{"compound": "high-temperature clinoenstatite (MgSiO3)", "space_group": "C2/c", "system": "Cl on O's site, site 8f at 0.12 0.25 0.16", "method": "r²SCAN with HSE06 band edges", "remark": "further charges may be stable", "PL band width W(300 K) for hole capture by the -1 state [eV]": 0.97}